Computed values

r2SCAN gives Sr2SmPaO6 (space group No. 14) a hole mass along the b-axis of 1.4 m_e, a mh at 5° to [100] of 1.7 m_e and an effective mass of holes at 5° to the ab-plane normal of 4.4 m_e. r²SCAN+U gives CrVO3 (space group No. 1) a mh at 3° to [100] of 5.8 m_e and a hole effective mass at 9 degrees from the crystallographic c direction of 45 m_e. r2SCAN predicts that Ba2Ti11O24 (space group No. 1) has a hole effective mass at 9° from the normal to the ac plane of 2.1 m_e, a mh at 9° to [100] of 5.3 m_e and a hole effective mass at 14 degrees from the crystallographic c direction of 7.0 m_e. r²SCAN+rVV10 gives KAlTe2 (space group I4/mcm) a basal-plane hole effective mass of 0.58 m_e and a hole effective mass along [001] of 1.0 m_e. r²SCAN+rVV10 gives C13H11N (space group Pc) an effective mass of holes at an angle of 18° to [10−1] of 1.1 m_e, an effective mass of holes at an angle of 18° to [101] of 3.0 m_e and a hole mass along the b-axis of 3.1 m_e. r²SCAN+rVV10 gives K3LiNp2Se6 (space group C2/m) a mh at 9° to [100] of 21 m_e, a hole mass along the b-axis of 23 m_e and an effective mass of holes at 9° to the ab-plane normal of 44 m_e. r²SCAN+rVV10 gives BaSnTe2 (space group No. 14) a hole effective mass at 3 degrees from the crystallographic c direction of 0.42 m_e and a mh* perpendicular to that direction of 2.4 m_e. r2SCAN predicts that NaLi2VS4 (space group I-42m) has a basal-plane hole effective mass of 1.5 m_e and a hole effective mass along [001] of 2.6 m_e. r²SCAN+rVV10 gives ordered NaSn0.5Ge0.5P (space group No. 156) a basal-plane hole effective mass of 3.4 m_e and a hole effective mass along [001] of 0.17 m_e. r²SCAN+rVV10 predicts that C14H14Cl2CuN2O (space group P21) has a mh at 5° to [100] of 47 m_e. r²SCAN+rVV10 predicts that Rb2Ca3Br8 (space group No. 12) has a hole mass along the b-axis of 3.3 m_e and a hole effective mass along [001] of 9.0 m_e. r2SCAN gives AgCuF3 (space group C2/m) a hole mass along the b-axis of 1.6 m_e and a hole effective mass along [001] of 4.9 m_e. r2SCAN predicts that NpPO4 (space group No. 14) has a hole mass along the b-axis of 31 m_e and a hole effective mass at 15 degrees from the crystallographic c direction of 34 m_e. r²SCAN+rVV10 gives CaYBiSe4 (space group No. 10) a mh at 16° to [100] of 0.30 m_e, an effective mass of holes at 16° to the ab-plane normal of 0.76 m_e and a hole mass along the b-axis of 0.91 m_e. r2SCAN predicts that LaNbO4 (space group No. 13) has a hole effective mass at 39 degrees from the crystallographic c direction of 1.6 m_e, a hole mass along the b-axis of 2.8 m_e and a hole eff. mass (39° from bc-plane normal) of 3.0 m_e. r2SCAN predicts that RbLiCrO4 (space group No. 173) has a basal-plane hole effective mass of 19 m_e and a hole effective mass along [001] of 3.0 m_e. r²SCAN+U predicts that Sr2CrSbO6 (space group P21/c) has an effective mass of holes at 4° to the ab-plane normal of 2.4 m_e, a mh at 4° to [100] of 4.7 m_e and a hole mass along the b-axis of 4.7 m_e. r²SCAN+U predicts that CdNi2F6 (space group No. 136) has a basal-plane hole effective mass of 7.3 m_e and a hole effective mass along [001] of 2.8 m_e. r2SCAN predicts that Ag4CdGe2S7 (space group No. 9) has a hole mass along the b-axis of 1.2 m_e, a hole effective mass at 4 degrees from the crystallographic c direction of 1.2 m_e and a hole eff. mass (4° from bc-plane normal) of 9.6 m_e. r²SCAN+rVV10 predicts that Rb2CuCl3F (space group No. 38) has a hole mass along the b-axis of 2.2 m_e and a hole effective mass along [001] of 11 m_e. r²SCAN+rVV10 predicts that YInS2 (space group No. 160) has a basal-plane hole effective mass of 0.60 m_e and a hole effective mass along [001] of 0.19 m_e. r²SCAN+U predicts that PbCo3(CO3)4 (space group R32) has a basal-plane hole effective mass of 2.9 m_e and a hole effective mass along [001] of 8.6 m_e. r²SCAN+U predicts that Mn2OCl2 (space group No. 70) has a hole effective mass along [001] of 0.64 m_e, an a-axis hole effective mass of 1.1 m_e and a hole mass along the b-axis of 1.6 m_e. r²SCAN+rVV10 gives Sn2GeTe3 (space group No. 164) a basal-plane hole effective mass of 0.018 m_e and a hole effective mass along [001] of 0.063 m_e. r²SCAN+rVV10 gives Bi2InS4I (space group No. 12) a hole mass along the b-axis of 0.49 m_e, a mh at 8° to [100] of 3.0 m_e and an effective mass of holes at 8° to the ab-plane normal of 6.7 m_e. r2SCAN predicts that NaYGeO4 (space group No. 62) has a hole mass along the b-axis of 1.5 m_e and a hole effective mass along [001] of 4.8 m_e. r2SCAN gives K2SrNp2O7 (space group No. 139) a basal-plane hole effective mass of 1.9 m_e. r2SCAN predicts that CeMgTeO6 (space group No. 163) has a basal-plane hole effective mass of 4.0 m_e and a hole effective mass along [001] of 2.7 m_e. r2SCAN predicts that RbCuPdSe5 (space group No. 11) has an effective mass of holes at an angle of 20° to [10−1] of 1.1 m_e, an effective hole mass mh parallel to [101] of 1.3 m_e and a hole mass along the b-axis of 1.4 m_e. r2SCAN gives Ca3MgSn2 (space group Ibam) a hole effective mass along [001] of 0.53 m_e, an a-axis hole effective mass of 0.70 m_e and a hole mass along the b-axis of 13 m_e. r²SCAN+rVV10 predicts that GdSiTe3 (space group No. 148) has a basal-plane hole effective mass of 2.8 m_e and a hole effective mass along [001] of 0.73 m_e. r²SCAN+U gives La3TiO6 (space group No. 36) a hole effective mass along [001] of 15 m_e, an a-axis hole effective mass of 26 m_e and a hole mass along the b-axis of 38 m_e.